Calculated properties

Task: estimate the GGA-PBEsol result for the (100) face of tetragonal Pd2Sc2Sn (space group P4/mbm) (3.7 Å film).
Answer: surface energy per unit area 1.5 J/m²

Task: estimate the r²SCAN result for the (100) face of tetragonal As2HgSn (space group I-42d).
Answer: surface energy per unit area 0.5 J/m²

Task: estimate the r²SCAN result for the (011) face of monoclinic AsCdCsO4 (space group P2_1/m).
Answer: surface energy per unit area 0.3 J/m²

Task: estimate the PET-MAD-S 1.6 (machine-learned potential) result for the (11-20) face of trigonal Cd2CsKP2 (space group P-3m1) (8.8 Å film).
Answer: surface energy per unit area 0.5 J/m²

Q: What does r²SCAN give for the (010) face of monoclinic Cr2MnSe4 (space group C2/m)?
A: The surface energy per unit area is 0.8 J/m².

Q: What does r²SCAN give for the (101) face of orthorhombic B2Mg3O6 (space group Pnnm)?
A: The surface energy per unit area is 0.9 J/m².

Q: What does HSE give for the (010) surface of Tl5BiTe4 (space group C2/m) (9.0 Å film)?
A: The surface energy per unit area is 0.2 J/m².

Task: estimate the r²SCAN+rVV10 result for the (0001) face of rhombohedral B2BiLuO6 (space group R-3).
Answer: surface energy per unit area 0.9 J/m²

Q: What does r²SCAN give for the (100) face of cubic Cu4InMg (space group F-43m) (outermost layer a half-occupied layer of Mg, subsurface 2 Cu)?
A: The surface energy per unit area is 1.3 J/m².

Q: What does r²SCAN give for the (010) face of monoclinic IrMn3Sc2 (space group C2/m)?
A: The surface energy per unit area is 1.9 J/m².

Task: estimate the MACE-MPA-0 (machine-learned potential) result for the (110) face of tetragonal COTi2 (space group I4_1/amd) (6.0 Å film).
Answer: surface energy per unit area 2.8 J/m²

Task: estimate the r²SCAN+U result for the (111) face of spinel CoCr2O4 (space group Fd-3m).
Answer: surface energy per unit area 2.1 J/m²

Q: What does SG4 give for the (10-10) face of hexagonal AlNb2V3 (space group P6_3/mmc) (8.4 Å film) (remark: doubtful: it includes the strain energy of another functional's geometry)?
A: The surface energy per unit area is 2.8 J/m².

Q: What does r²SCAN+rVV10 give for the (031) face of orthorhombic BaCs2Se5Ti (space group Pnma)?
A: The surface energy per unit area is 0.3 J/m².

Q: What does r²SCAN give for the (11-1) face of monoclinic Ge3Pt9Tb2 (space group C2/c)?
A: The surface energy per unit area is 1.5 J/m².

Task: estimate the SG4 result for the (11-20) face of trigonal Pb2SSe2Sn (space group P-3m1) (4.2 Å film) (remark: doubtful: it includes the strain energy of another functional's geometry).
Answer: surface energy per unit area 0.2 J/m²